{"compound": "magnesium iron hydride (Mg2FeH6)", "space_group": "Fm-3m", "method": "PBEsol, harmonic", "PBEsol zero-point energy [meV per atom]": 154.9, "harmonic lattice entropy at 298 K from PBEsol phonons [J/(mol K)]": 90.9, "isochoric heat capacity at T = 298 K from harmonic lattice dynamics (DFT-PBEsol) [J/(mol K)]": 104.4}
{"compound": "Pb(OH)2", "space_group": "Fdd2", "method": "PBEsol, harmonic", "PBEsol zero-point energy [meV per atom]": 143.7, "harmonic lattice entropy at 298 K from PBEsol phonons [J/(mol K)]": 109.5, "isochoric heat capacity at T = 298 K from harmonic lattice dynamics (DFT-PBEsol) [J/(mol K)]": 77.5}
{"compound": "Be2H6KLi", "space_group": "C2", "method": "PBEsol, harmonic", "PBEsol zero-point energy [meV per atom]": 143.7, "harmonic lattice entropy at 298 K from PBEsol phonons [J/(mol K)]": 124, "isochoric heat capacity at T = 298 K from harmonic lattice dynamics (DFT-PBEsol) [J/(mol K)]": 124}